First-principles data

GaAs–GaSb mixed crystal with 50% GaSb and Zn impurities at a density of 10^17.5 cm⁻³ (growth conditions: 550 °C, anion share 0.3) by HSE (33% exact exchange) defect energies with PBEsol corrections in mass action -> log10 of the hole concentration in cm⁻³ 17.45
GaP with 40% GaAs, doped with 10^19.9 cm⁻³ Be, grown at 1000 °C with anion share 0.67 by our DFT code (r²SCAN) -> log10 of the hole concentration in cm⁻³ 19.90, log10 of the compensating charge density in cm⁻³ 15.7, log₁₀(solubility/cm⁻³) 20.33, supersaturation Δμ -0.238 eV
Si, doped with 10^19.4 cm⁻³ B, grown at 1200 °C by our DFT code (r²SCAN) -> log10 of the hole concentration in cm⁻³ 19.40, acceptor ionization energy 0.0274 eV, supersaturation Δμ -0.300 eV
CuI with 35% CuBr, doped with 10^17.5 cm⁻³ Li, grown at 250 °C with anion share 1 by VASP (PBEsol with hybrid band edges) -> log10 of the hole concentration in cm⁻³ 18.64, acceptor ionization energy 0.181 eV, log10 of the compensating charge density in cm⁻³ 17.61
GaAs with 25% AlAs, doped with 10^18.8 cm⁻³ Be, grown at 400 °C with anion share 0.55 and 10^−1 bar of hydrogen, annealed at 400 °C by VASP (PBEsol) -> log10 of the hole concentration in cm⁻³ 18.80, supersaturation Δμ -0.321 eV
CdTe with As impurities at 10^17.6 cm⁻³, grown at 500 °C under conditions corresponding to 0.1 on a scale from anion-poor (0) to anion-rich (1) by HSE (33% exact exchange) defect energies in mass action -> log10 of the hole concentration in cm⁻³ 17.05, log₁₀(solubility/cm⁻³) 17.76, supersaturation Δμ -0.0387 eV
GaP with 10% InP, doped with 10^19.1 cm⁻³ Be, grown at 1000 °C with anion share 0.45 by our DFT code (r²SCAN) -> log10 of the hole concentration in cm⁻³ 19.10, supersaturation Δμ -0.559 eV
beryllium-doped InAs containing 47 mol% GaAs, with a dopant concentration of 10^19.2 cm⁻³, after growth in 10^−1 bar of hydrogen at 900 °C and anion share 0.55 followed by annealing at 400 °C by our DFT code (r²SCAN) -> log10 of the hole concentration in cm⁻³ 19.20, log10 of the compensating charge density in cm⁻³ 14.06, log₁₀(solubility/cm⁻³) 20.40, supersaturation Δμ -0.572 eV